Computed values

AlCu2La in P63/mmc, No. 194 was studied in DFT (r2SCAN), where its Drude plasma energy ħΩ_p equals 4.15 eV, its root mean square (RMS) electron velocity on the Fermi surface equals 4.31 ×10⁵ m/s, its bulk resistivity × electron mean free path equals 14.6 ×10⁻¹⁶ Ω m², its plasma frequency along the direction where it is lowest equals 3.13 eV, its maximum plasma frequency equals 4.58 eV and its product of resistivity and electron mean free path along the most favourable axis equals 13.7 ×10⁻¹⁶ Ω m². Within DFT (r2SCAN), RhLaGe2Si in I4mm, No. 107 is found to have an unscreened free-carrier plasma energy ħω_p of 4.39 eV, a lowest principal unscreened plasma frequency of 4.34 eV, a lowest plasmon energy ħω_pl of 15.60 eV, a solar absorptance α_s (opaque) of 44 %, a daylight transmission at 10 nm thickness of 21 % and a width of the photon-energy range with hyperbolic dispersion of 0.00 eV. Within hybrid DFT (HSE06), Bi4Pt3NiLa4 in P-43m, No. 215 (remark: doubtful: it includes the strain energy of another functional's geometry) is found to have a ΔH_mix relative to LaNiBi (F-43m) and LaPtBi (F-43m) of 12.86 meV per atom. FePt2Sn4 in R-3m was studied in DFT (r2SCAN), where its net magnetic moment μ equals 0.00 μB/atom. The (100) surface of InCu4Gd in F-43m, No. 216 (terminated by a half layer of Gd, with 2 Cu beneath) was studied in DFT (r2SCAN), where its outward shift δz of outer Gd atoms with respect to mid-slab equals -0.19 Å. WVO4 in P-1, No. 2 (double counting: fixed, bands: r2scan, kelvin: 600, wavelength: 633) was studied in r²SCAN+DMFT at 600 K with no U on the anions and a fixed double counting, paramagnetic, from the conductivity under 0.5 eV (remark: as a metal, which may be false), where its plasma energy ħω_p from σ_1(ω) below 0.5 eV in dynamical mean-field theory equals 0.88 eV. A small hole polaron in russellite bismuth tungstate was studied in DFT (r2SCAN), where its trapping energy equals 0.32 eV, its height of the level above the top of the valence band equals 1.02 eV and its structural distortion energy ΔE_dist equals 0.70 eV. Within DFT (r2SCAN), the (110) surface of CaAu5 in F-43m (ending in half a plane of Au over CaAu3) is found to have an electron work function of 4.51 eV. Within r²SCAN+rVV10, Ga2PbI2Br2 in C2/m, No. 12 is found to have an energy above the hull (EAH) of 105 meV per atom, a crystal binding energy relative to isolated atoms of 2.72 eV per atom, a theoretical density of 5.03 g/cm3 and a formation energy per atom including spin-orbit coupling of -0.535 eV per atom. Within hybrid DFT (HSE06), F at an interstitial site neighboring vanadium replacing Si in 4H-silicon carbide in P63mc, No. 186 (remark: shallow levels aren't counted) is found to have a most positive stable net charge of 2 e and a lowest stable net charge of -2 e. A chemically disordered alloy of Ta2V0.25Mg0.75O6 in P42/mnm, No. 136 was studied in r²SCAN+U, where its ΔH_mix equals 0.1 meV per atom, its interaction parameter Ω equals 0.005 eV per shared site, its theoretical density equals 7.88 g/cm3 and its departure of the cell volume from Vegard's law (positive if larger) equals 0.0 %. hcp magnesium in P63/mmc, No. 194 (uniaxial strain ∥ [11-20]: -3.6%) was studied in DFT (PBEsol), where its λ equals 0.236 and its electron MFP at 300 K equals 26.70 nm. Experiment gives unstrained Mg (P63/mmc) an electron–phonon coupling constant of 0.35 (recommended thermodynamic lambda).